| Compound | Symmetry | Method | Result |
|---|---|---|---|
| Ag2ScGaSSe3 | P1 | DFT (PBEsol) | cell volume V (Z = 1) 195.8 Å³ |
| MnRhZn$_6$ | Fm$\bar{3}$m | DFT (r2SCAN) | unit cell volume (Z = 4) 434.6 Å³ |